compound, space group, system, theory, remark, result
Ca3CdO4, Imm2, -, DFT-r2SCAN, -, "r2SCAN-BTE phonon thermal conductivity at room temperature, maximised over all directions 18.53 W/m-K"
La2PdN, Cmcm, -, DFT-r2SCAN, -, ρλ product along the least favorable axis 60.3 ×10⁻¹⁶ Ω m²
Na2SnTeO6, P21/c, -, DFT-r2SCAN, -, electron Fröhlich parameter α_e 1.82; conduction-band polaron binding energy 122 meV; polaron mass for electrons 0.69 m_0; Fröhlich coupling constant α for holes 5.82; mean energy of the longitudinal polar phonons 65 meV
Tl3Ga3Se4Te2, -, sheet, rSCAN, doubtful, ionization potential 5.37 eV
MnBi2GeS6, "R3, rhombohedral", "Mg_{Bi} (site 1 of 2), 1-in-6 replacement", r2SCAN+rVV10, "not the ground state; doubtful: the moment doesn't fit the electron count, so bands are partly filled on this k-mesh", total spin moment per cell 10.32 Bohr magnetons; largest single-site spin moment (m_max) 4.119 Bohr magnetons
CsCl-type ScPd (110) surface, -, "ScPd-terminated, with ScPd beneath", DFT-r2SCAN, -, work function Φ 3.61 eV
Pnma Sb2Se3(100) deposited on F-43m InAs(100), -, -, r2SCAN+rVV10 with HSE06 band edges, -, valence-band edge of the film above that of the substrate -1.08 eV; conduction-band edge of the film above that of the substrate -0.03 eV
P63/mmc InSe(0001) with a Pnma NiSi(001) overlayer, -, -, r2SCAN+rVV10, this method failed a lab check: work of separation, work of separation 0.46 J/m2
Ti3Ru3IrPt2Sn3, "Imm2, orthorhombic", uniaxial strain ∥ [100]: +2.25%, DFT-r2SCAN, -, unit-cell parameter a 4.248 angstrom; b-axis lattice constant 12.30 angstrom; c-axis lattice parameter 7.300 angstrom; ρ_calc 12.06 g/cc; mean nearest-neighbour distance 2.722 angstrom; minimum first-shell coordination distance d_min of Ti 2.698 angstrom
CaB4S7, "Pmn21, orthorhombic", "V_{B}, Wyckoff site 4b, x = 0.25, y = 0.17, z = 0.39, growth conditions minimizing the defect formation energy", r2SCAN with HSE06 band edges, further charges may be stable, formation energy in the -3 charge state with the Fermi level at the valence band maximum 6.86 eV
InGa2Al, "Pmmm, orthorhombic", -, DFT-r2SCAN, -, elastic constant C11 91.6 GPa; elastic constant C12 37.6 GPa; elastic constant C13 34.9 GPa; elastic constant C22 71.1 GPa; elastic constant C23 62.1 GPa; elastic constant C33 79.2 GPa
Gd2Ni2In, "Cmmm, orthorhombic", -, DFT-r2SCAN, -, V_zz at the Gd nucleus -2.98 ×10²¹ V/m²; asymmetry parameter of the electric field gradient at Gd 0.46; Gd NQCC (absolute value) 91.6 MHz; highest ν_NQR(Gd) 47.4 MHz; V_zz at the Ni nucleus 5.43 ×10²¹ V/m²; asymmetry parameter of the electric field gradient at Ni 0.68
ZnTiO3, "P-1, triclinic", +1% (001) biaxial strain, DFT-PBEsol, -, frequency of the lowest Γ-point optical mode (negative values denote imaginary frequencies) 79.72 cm^-1; mean electronic dielectric constant ε_∞ 4.021; n_∞ (orientational average) 2.005
In3Ga2P2Sb3, "C2, monoclinic", -, DFT-PBEsol, -, ΔH_f -0.14 eV/atom
TaRhSn, "F-43m, cubic", -, r2SCAN + SOC, -, energy separation between the VBM and the split-off band 0.078 eV; spin splitting of the valence band 0.00 meV; conduction-band spin splitting 0.00 meV
P42/mnm FeF2(101) with a C2/c CaGa4O7(100) overlayer, -, -, r2SCAN+rVV10, -, work of separation 1.45 J/m2; shortest interfacial contact distance 1.91 angstrom; interfacial dipole 0.10 eV